Computed values

According to r2SCAN+rVV10 with HSE06 band edges, Ni on Bi's site in Bi2Se2S (space group Pnma) (site 4c at 0.01 0.25 0.17, in the growth that favours it most) (remark: further charges may be stable) has a formation energy with the Fermi level at midgap of 1.26 eV. At the r2SCAN meta-GGA level, Ba3Rh2ZrO9 (space group P63/mmc) shows a Ba-5d N(E_F) per eV per Ba atom of 0.042, a Rh-4d N(E_F) per eV per Rh atom of 0.97, a Zr-4d N(E_F) per eV per Zr atom of 0.032 and an O-2p N(E_F) per eV per O atom of 0.19. According to HSE06 hybrid DFT, a Zr_Li center in ferroelectric lithium niobate has a (3+/2+) triple donor level above the valence band of 4.06 eV and a (3+/2+) triple donor level below the conduction band of 1.06 eV. At the r2SCAN meta-GGA level, NbFePt14 (space group P4/mmm) shows a Fe–Pt nearest-neighbor distance of 2.74 angstrom, a nearest-neighbour spacing d(Pt–Pt) of 2.74 angstrom and a Nb–Pt nearest-neighbor distance of 2.75 angstrom.